{"compound": "NbCoGe", "space_group": "Pnma", "method": "r2SCAN meta-GGA", "formation energy [eV per atom]": -0.4}
{"compound": "Ag2GeS3", "space_group": "Cc", "method": "a model fitted to full electron-phonon transport (PBEsol, on bands fitted to HSE06's)", "best power factor with electrons, as a mean over directions, by a model fitted to full matrix elements [μW/(cm K²)]": 5.4}
{"compound": "HfZrAs2Se2", "space_group": "Imm2", "method": "r2SCAN meta-GGA", "bulk modulus [GPa]": 102}
{"compound": "LaCu2Zn9", "space_group": "I41/amd", "method": "r2SCAN meta-GGA", "reflectance (450 nm) [%]": 64, "reflectance (550 nm) [%]": 68, "reflectance (633 nm) [%]": 65, "reflectance (650 nm) [%]": 65}